Simulation summary

Within r2SCAN with HSE06 band edges, Eu_Bi in DyBi2O4I (P4/mmm, #123) (remark: further charges may be stable) is found to have a zero phonon line (hole capture at charge -1) of 1.62 eV, a relaxation energy (hole capture at charge -1) of 0.36 eV, a mean phonon energy (hole capture at charge -1) of 48 meV, a lower bound on the Huang Rhys factor (hole capture at charge -1) of 7.4, a classical barrier to nonradiative capture (hole capture at charge -1) of 1.12 eV and an emission peak if radiative (hole capture at charge -1) of 1.26 eV.
Te_i in ordered Mg0.2Cd0.8Te (I-4m2, #119) was studied in r2SCAN+rVV10 with HSE06 band edges, where its zero phonon line (electron capture at charge +1) equals 1.41 eV, its relaxation energy (electron capture at charge +1) equals 0.22 eV, its emission peak if radiative (electron capture at charge +1) equals 1.19 eV and its emission width at 300 K (electron capture at charge +1) equals 0.26 eV.
Zr on La's site in Ba2LaNbO6 (C2/m) was studied in r2SCAN with HSE06 band edges (remark: further charges may be stable), where its zero phonon line (electron capture at charge +2) equals 3.54 eV, its relaxation energy (electron capture at charge +2) equals 0.44 eV, its mean phonon energy (electron capture at charge +2) equals 55 meV and its emission peak if radiative (electron capture at charge +2) equals 3.11 eV.
V_Zr in bismuth zinc zirconium oxide Bi2ZnZrO6 (R3, #146) was studied in r2SCAN with HSE06 band edges (remark: further charges may be stable), where its zero phonon line (electron capture at charge 0) equals 2.82 eV, its relaxation energy (electron capture at charge 0) equals 0.91 eV, its mean phonon energy (electron capture at charge 0) equals 98 meV, its classical barrier to nonradiative capture (electron capture at charge 0) equals 1.00 eV, its emission peak if radiative (electron capture at charge 0) equals 1.91 eV and its emission width at 300 K (electron capture at charge 0) equals 0.72 eV.
S_Zn in ordered Cd0.5Zn0.5S (Pna21, #33) was studied in r2SCAN with HSE06 band edges, where its zero phonon line (hole capture at charge -1) equals 1.91 eV, its relaxation energy (hole capture at charge -1) equals 0.95 eV, its mean phonon energy (hole capture at charge -1) equals 20 meV, its lower bound on the Huang Rhys factor (hole capture at charge -1) equals 48.4, its classical barrier to nonradiative capture (hole capture at charge -1) equals 0.24 eV and its emission peak if radiative (hole capture at charge -1) equals 0.96 eV.
Within r2SCAN with HSE06 band edges, C_O in CsTa3O6(SeO3)2 (P-3m1, #164) (lattice site 6i, frac. coords [0.49, 0.51, 0.82]) (remark: further charges may be stable) is found to have a zero phonon line (hole capture at charge +2) of 2.08 eV and a classical barrier to nonradiative capture (hole capture at charge +2) of 0.12 eV.
Within HSE06, Ti_Al in aluminum nitride AlN is found to have a zero phonon line (hole capture at charge 0) of 3.53 eV, a relaxation energy (hole capture at charge 0) of 0.84 eV, a mean phonon energy (hole capture at charge 0) of 87 meV, a lower bound on the Huang Rhys factor (hole capture at charge 0) of 9.7, a classical barrier to nonradiative capture (hole capture at charge 0) of 2.15 eV and an emission peak if radiative (hole capture at charge 0) of 2.69 eV.
Within r2SCAN+rVV10 with HSE06 band edges, F_i in VOF3 (P21/c, #14) is found to have a zero phonon line (hole capture at charge -1) of 3.11 eV and a classical barrier to nonradiative capture (hole capture at charge -1) of 0.32 eV.
Within r2SCAN with HSE06 band edges, Mg_La in La4Si2O7Se3 (I41/amd, #141) (Wyck. 16h, x/a = 0, y/b = 0.01, z/c = 0.33) is found to have a zero phonon line (electron capture at charge 0) of 2.56 eV, a relaxation energy (electron capture at charge 0) of 0.65 eV, a mean phonon energy (electron capture at charge 0) of 25 meV, a lower bound on the Huang Rhys factor (electron capture at charge 0) of 26.2, a classical barrier to nonradiative capture (electron capture at charge 0) of 1.42 eV and an emission peak if radiative (electron capture at charge 0) of 1.92 eV.
Cd_i in cadmium telluride CdTe was studied in HSE06 (remark: further charges may be stable), where its zero phonon line (hole capture at charge +1) equals 1.39 eV, its relaxation energy (hole capture at charge +1) equals 0.64 eV, its emission peak if radiative (hole capture at charge +1) equals 0.74 eV and its emission width at 300 K (hole capture at charge +1) equals 0.43 eV.
N on O's site in YScO3 (Ibca) (site 16f at 0.12 0.11 0.16) was studied in r2SCAN with HSE06 band edges, where its zero phonon line (electron capture at charge 0) equals 3.20 eV, its relaxation energy (electron capture at charge 0) equals 1.15 eV, its mean phonon energy (electron capture at charge 0) equals 56 meV, its lower bound on the Huang Rhys factor (electron capture at charge 0) equals 20.5 and its emission peak if radiative (electron capture at charge 0) equals 2.05 eV.
Within r2SCAN with HSE06 band edges, Cr_i in magnesium oxide MgO is found to have a zero phonon line (electron capture at charge +3) of 3.47 eV, a relaxation energy (electron capture at charge +3) of 1.83 eV, an emission peak if radiative (electron capture at charge +3) of 1.64 eV and an emission width at 300 K (electron capture at charge +3) of 0.90 eV.
F_Se in sodium platinum selenide Na2PtSe2 (Cmc21, #36) (Wyck. 4a, frac. coords. 0 0.05 0.26) was studied in r2SCAN with HSE06 band edges, where its zero phonon line (electron capture at charge 0) equals 1.04 eV, its relaxation energy (electron capture at charge 0) equals 0.93 eV, its mean phonon energy (electron capture at charge 0) equals 9 meV, its lower bound on the Huang Rhys factor (electron capture at charge 0) equals 102.7 and its classical barrier to nonradiative capture (electron capture at charge 0) equals 0.00 eV.
N_Si in N-wollastonite (YSiO2N) (C2/c, #15) (Wyckoff site 8f, x = 0.22, y = 0.46, z = 0.12) was studied in r2SCAN with HSE06 band edges (remark: further charges may be stable; By its imaginary polar vibration the perfect crystal would distort at 0 K, and these numbers are for the undistorted form), where its zero phonon line (electron capture at charge +1) equals 3.09 eV, its relaxation energy (electron capture at charge +1) equals 1.51 eV, its mean phonon energy (electron capture at charge +1) equals 88 meV, its classical barrier to nonradiative capture (electron capture at charge +1) equals 0.42 eV, its emission peak if radiative (electron capture at charge +1) equals 1.58 eV and its emission width at 300 K (electron capture at charge +1) equals 0.88 eV.
O_P in K2Mg2AsP (P4mm, #99) was studied in r2SCAN+rVV10 with HSE06 band edges, where its zero phonon line (hole capture at charge 0) equals 1.67 eV, its relaxation energy (hole capture at charge 0) equals 0.29 eV, its mean phonon energy (hole capture at charge 0) equals 36 meV, its lower bound on the Huang Rhys factor (hole capture at charge 0) equals 8.2, its classical barrier to nonradiative capture (hole capture at charge 0) equals 1.60 eV and its emission peak if radiative (hole capture at charge 0) equals 1.37 eV.
Within r2SCAN with HSE06 band edges, Sn_As in beta-LiAsSe2 is found to have a zero phonon line (hole capture at charge -1) of 0.70 eV, a relaxation energy (hole capture at charge -1) of 0.18 eV, a mean phonon energy (hole capture at charge -1) of 17 meV, a lower bound on the Huang Rhys factor (hole capture at charge -1) of 10.5, a classical barrier to nonradiative capture (hole capture at charge -1) of 0.37 eV and an emission peak if radiative (hole capture at charge -1) of 0.52 eV.
Within r2SCAN with HSE06 band edges, v_Ba in Ruddlesden–Popper Ba3Zr2O7 (at (0, 0, 0.19) on a 4e lattice site) is found to have a zero phonon line (electron capture at charge -1) of 3.65 eV, a relaxation energy (electron capture at charge -1) of 1.31 eV, a mean phonon energy (electron capture at charge -1) of 46 meV, a lower bound on the Huang Rhys factor (electron capture at charge -1) of 28.2, a classical barrier to nonradiative capture (electron capture at charge -1) of 1.04 eV and an emission peak if radiative (electron capture at charge -1) of 2.34 eV.
Within r2SCAN with HSE06 band edges, v_K in potassium scandium fluoride KSc2F7 (Cmmm, #65) (remark: further charges may be stable) is found to have a zero phonon line (electron capture at charge 0) of 5.80 eV, a relaxation energy (electron capture at charge 0) of 2.63 eV, a mean phonon energy (electron capture at charge 0) of 60 meV, a lower bound on the Huang Rhys factor (electron capture at charge 0) of 43.9, a classical barrier to nonradiative capture (electron capture at charge 0) of 0.96 eV and an emission peak if radiative (electron capture at charge 0) of 3.17 eV.
Pd_i in C-type Y2O3 was studied in HSE06 (remark: further charges may be stable), where its zero phonon line (hole capture at charge 0) equals 2.90 eV, its relaxation energy (hole capture at charge 0) equals 1.83 eV, its emission peak if radiative (hole capture at charge 0) equals 1.07 eV and its emission width at 300 K (hole capture at charge 0) equals 0.77 eV.
Within r2SCAN with HSE06 band edges, S on P's site in MnP4 (Cc) (site 4a at 0.2 0.25 0.44) (remark: further charges may be stable) is found to have a zero phonon line (hole capture at charge 0) of 1.08 eV, a relaxation energy (hole capture at charge 0) of 0.34 eV, a mean phonon energy (hole capture at charge 0) of 38 meV, a lower bound on the Huang Rhys factor (hole capture at charge 0) of 9.0, a classical barrier to nonradiative capture (hole capture at charge 0) of 0.39 eV and an emission peak if radiative (hole capture at charge 0) of 0.74 eV.
Cl on O's site in TlVO(SO4)2 (P212121) (site 4a at 0.21 0.23 0.62) was studied in r2SCAN with HSE06 band edges (remark: further charges may be stable), where its zero phonon line (hole capture at charge 0) equals 1.70 eV, its relaxation energy (hole capture at charge 0) equals 0.73 eV, its mean phonon energy (hole capture at charge 0) equals 87 meV, its classical barrier to nonradiative capture (hole capture at charge 0) equals 0.32 eV, its emission peak if radiative (hole capture at charge 0) equals 0.97 eV and its emission width at 300 K (hole capture at charge 0) equals 0.61 eV.
Mg on Al's site in GaAl7O12 (R-3) (site 18f at 0.0 0.5 0.15) was studied in HSE06 (remark: further charges may be stable), where its zero phonon line (electron capture at charge 0) equals 6.70 eV, its relaxation energy (electron capture at charge 0) equals 1.42 eV, its mean phonon energy (electron capture at charge 0) equals 73 meV, its lower bound on the Huang Rhys factor (electron capture at charge 0) equals 19.3, its classical barrier to nonradiative capture (electron capture at charge 0) equals 4.92 eV and its emission peak if radiative (electron capture at charge 0) equals 5.28 eV.
Within r2SCAN+rVV10 with HSE06 band edges, Sn_In in Cu2In2Te3S (C2, #5) is found to have a zero phonon line (hole capture at charge 0) of 0.69 eV, a relaxation energy (hole capture at charge 0) of 0.22 eV, a mean phonon energy (hole capture at charge 0) of 18 meV, a lower bound on the Huang Rhys factor (hole capture at charge 0) of 12.4, a classical barrier to nonradiative capture (hole capture at charge 0) of 0.25 eV and an emission peak if radiative (hole capture at charge 0) of 0.47 eV.
As_Si in chalcopyrite MgSiP2 was studied in r2SCAN with HSE06 band edges, where its zero phonon line (hole capture at charge 0) equals 1.65 eV, its relaxation energy (hole capture at charge 0) equals 0.23 eV, its mean phonon energy (hole capture at charge 0) equals 39 meV, its lower bound on the Huang Rhys factor (hole capture at charge 0) equals 5.8, its classical barrier to nonradiative capture (hole capture at charge 0) equals 2.23 eV and its emission peak if radiative (hole capture at charge 0) equals 1.42 eV.
Within r2SCAN+rVV10 with HSE06 band edges, v_Zn in silver zinc gallium telluride AgZnGaTe3 (Cm, #8) (remark: further charges may be stable) is found to have a zero phonon line (electron capture at charge -1) of 0.68 eV, a relaxation energy (electron capture at charge -1) of 0.07 eV, an emission peak if radiative (electron capture at charge -1) of 0.61 eV and an emission width at 300 K (electron capture at charge -1) of 0.14 eV.
Within DD-RSH-CAM, Au on Ga's site in zinc-blende GaAs (F-43m) (remark: further charges may be stable) is found to have a zero phonon line (hole capture at charge -2) of 0.97 eV, a relaxation energy (hole capture at charge -2) of 0.14 eV, a mean phonon energy (hole capture at charge -2) of 25 meV, a lower bound on the Huang Rhys factor (hole capture at charge -2) of 5.6, a classical barrier to nonradiative capture (hole capture at charge -2) of 1.26 eV and an emission peak if radiative (hole capture at charge -2) of 0.83 eV.
Within r2SCAN with HSE06 band edges, Al on Ti's site in Ruddlesden–Popper Sr3Ti2O7 (I4/mmm) is found to have a zero phonon line (electron capture at charge 0) of 2.72 eV, a relaxation energy (electron capture at charge 0) of 1.09 eV, a mean phonon energy (electron capture at charge 0) of 59 meV, a lower bound on the Huang Rhys factor (electron capture at charge 0) of 18.3, a classical barrier to nonradiative capture (electron capture at charge 0) of 0.61 eV and an emission peak if radiative (electron capture at charge 0) of 1.64 eV.
Within r2SCAN+rVV10 with HSE06 band edges, v_Sb in CdInSbTe (R3m, #160) (remark: further charges may be stable) is found to have a zero phonon line (hole capture at charge 0) of 0.60 eV, a relaxation energy (hole capture at charge 0) of 0.55 eV, a mean phonon energy (hole capture at charge 0) of 5 meV, a lower bound on the Huang Rhys factor (hole capture at charge 0) of 116.8 and a classical barrier to nonradiative capture (hole capture at charge 0) of 0.00 eV.
Mn_Al in aluminum oxide Al2O3 (Pbcn, #60) was studied in r2SCAN with HSE06 band edges (remark: further charges may be stable), where its zero phonon line (hole capture at charge -1) equals 4.13 eV, its relaxation energy (hole capture at charge -1) equals 1.42 eV, its mean phonon energy (hole capture at charge -1) equals 71 meV, its lower bound on the Huang Rhys factor (hole capture at charge -1) equals 20.1, its classical barrier to nonradiative capture (hole capture at charge -1) equals 1.29 eV and its emission peak if radiative (hole capture at charge -1) equals 2.71 eV.
La vacancy in La2MgTiO6 (P21/c) was studied in r2SCAN with HSE06 band edges (remark: further charges may be stable), where its zero phonon line (electron capture at charge +1) equals 3.59 eV and its relaxation energy (electron capture at charge +1) equals 3.28 eV.
Within r2SCAN with HSE06 band edges, F on O's site in La6MoO12 (R-3) (site 18f at 0.04 0.18 0.89) (remark: further charges may be stable) is found to have a zero phonon line (hole capture at charge 0) of 2.66 eV, a relaxation energy (hole capture at charge 0) of 0.96 eV, a mean phonon energy (hole capture at charge 0) of 66 meV, a lower bound on the Huang Rhys factor (hole capture at charge 0) of 14.7, a classical barrier to nonradiative capture (hole capture at charge 0) of 0.75 eV and an emission peak if radiative (hole capture at charge 0) of 1.70 eV.
Ag_Zn in zinc oxide ZnO was studied in DD-RSH-CAM, where its zero phonon line (electron capture at charge 0) equals 1.88 eV, its relaxation energy (electron capture at charge 0) equals 0.87 eV, its mean phonon energy (electron capture at charge 0) equals 63 meV, its lower bound on the Huang Rhys factor (electron capture at charge 0) equals 13.8, its classical barrier to nonradiative capture (electron capture at charge 0) equals 0.29 eV and its emission peak if radiative (electron capture at charge 0) equals 1.01 eV.